monoclinic Al$_{2}$TaNbO$_{8}$ [Cm, No. 8] was studied in RPBE, where its electron effective mass equals 1.50 electron masses.